DFT results

ZnMnO2 (Pna21); r2SCAN+U; energy above the convex hull: 9 meV atom⁻¹; ρ_calc: 5.03 g/cm3